First-principles data

compound	space group	system	method	remark	result
beta-Si3N4	P63/m	O on N's site next to interstitial H	DFT-HSE06	shallow levels aren't counted	highest stable charge 2 e
baddeleyite-type HfO2	-	defect pair of a Nb dopant on a Hf site and a S dopant on an O site	DFT-HSE06	Nb_Hf–S_O(+7) may not be converged; a level of Nb_Hf–S_O may be missing; shallow levels aren't counted	highest stable charge 7 e
zinc-blende GaAs	F-43m	B on Ga's site next to O on As's site	DFT-HSE06	shallow levels aren't counted	highest stable charge 1 e
diamond cubic Si	Fd-3m	interstitial C next to interstitial N	DFT-HSE06	shallow levels aren't counted	highest stable charge 0 e; lowest stable charge -1 e
AlN	-	defect pair of a Si dopant on an Al site and a Zr dopant on an Al site	DFT-HSE06	shallow levels aren't counted	highest stable charge 2 e